Calculated properties

formula & symmetry & method & result \\
\hline
C$_2$TaV$_2$ & C2/c, No. 15 & PBEsol & unit cell volume (Z = 4) 218.6 Å³ \\
GeNb$_2$Sb$_2$Si & P-4m2, No. 115 & HSE06 & unit cell volume 110.1 Å³; number of formula units Z 1; volume per atom 18.36 Å³ \\
TlInWO6 & P321 & HSE06 & unit cell volume (Z = 3) 342.6 Å³ \\
cubic NpO$_7$P$_2$ & - & r²SCAN & unit cell volume 686.0 Å³; number of atoms in the cell 40 \\